Computed values

According to DFT-r2SCAN, cubic Cu16O7 [I-43m, no. 217] has a volume of the unit cell (46 atoms) of 572.7 Å³. At the GFN1-xTB (tight binding) level, tetragonal Ag2SeI4 [I4/m, no. 87] shows a volume of the unit cell of 472.2 Å³, a number of formula units Z of 2 and a volume per atom of 33.73 Å³. According to DFT (LDA), NbMoAs2 [Imm2] has a cell volume (Z = 2) of 129.0 Å³. At the r2SCAN+rVV10 level, tetragonal CsPdPS4 [I4/mcm, no. 140] shows a conventional cell volume (28 atoms) of 885.1 Å³. According to DFT-HSE06, monoclinic BeZnSi2As4 [C2, no. 5] has a unit cell volume (Z = 4) of 646.1 Å³. According to DFT-PBE, monoclinic Sn3GeO8 [C2/m, no. 12] has a conventional cell volume of 284.7 Å³, a number of formula units Z of 2 and a volume per atom of 11.86 Å³. At the DFT-r2SCAN level, monoclinic Sb2OS2 [C2/m, no. 12] shows a conventional cell volume (Z = 4) of 456.8 Å³ and a volume per atom of 22.84 Å³. According to DFT-HSE06, orthorhombic Pb2CdSe3 [Immm, no. 71] has a unit cell volume (12 atoms) of 327.3 Å³. According to rVV10, triclinic Si2Sb2Te5Se [P1, no. 1] has a conventional cell volume of 323.3 Å³ and a number of formula units Z of 1. According to rSCAN, wurtzite GaP [P63mc, no. 186] has a conventional cell volume of 82.16 Å³ and a number of formula units Z of 2. At the r2SCAN+rVV10 level, orthorhombic Ra2Nb2O7 [Cmc21, no. 36] shows a volume of the conventional unit cell (44 atoms) of 688.2 Å³ and a volume per atom of 15.64 Å³. According to DFT (LDA), cubic WRhCoCu [F-43m, no. 216] has a cell volume (16 atoms) of 199.0 Å³. According to r2SCAN+rVV10, rhombohedral PtO2 [R-3m, no. 166] has a volume of the conventional unit cell (hexagonal axes, 9 atoms) of 106.3 Å³. At the DFT-HSE06 level, tetragonal Mg2Sc2Pt4B [I4/mmm, no. 139] shows a cell volume of 291.5 Å³, a number of formula units Z of 2 and a volume per atom of 16.19 Å³. According to DFT-HSE06, SrMgPd2Zn2 [P-3m1] has a unit cell volume (Z = 1) of 124.2 Å³. At the DFT-r2SCAN level, trigonal MnCo2Pd [P3m1, no. 156] shows a cell volume of 51.84 Å³, a number of atoms in the cell of 4 and a volume per atom of 12.96 Å³.